Computed values

Formula; Symmetry; Functional; Result
PbCs2GeCl6; R3; r²SCAN; unit cell volume (hexagonal axes, Z = 3) 1004 Å³
SrSb2Fe2O7; R32; PBE+U; "unit cell volume (hexagonal axes, 36 atoms) 648.4 Å³; volume per atom 18.01 Å³"
HgMgSeTe; R3m; PBE+D3; "volume of the unit cell (hexagonal axes) 362.3 Å³; number of formula units Z 3; volume per atom 30.19 Å³"
CoGeNS2; Pmm2; r²SCAN+rVV10; volume of the conventional unit cell (Z = 16) 1222 Å³
LiGe3P3; Pmc2_1; r²SCAN; conventional cell volume (Z = 2) 289.8 Å³
PtGe2; Pnnm; HSE06; unit cell volume (6 atoms) 105.1 Å³
Ru2PtAl3; Cmmm; HSE06; "volume of the unit cell 160.3 Å³; number of atoms in the cell 12; volume per atom 13.36 Å³"
In2BrCl; Pm; SevenNet-l3i5 (machine-learned potential); "conventional cell volume 131.0 Å³; number of atoms in the cell 4"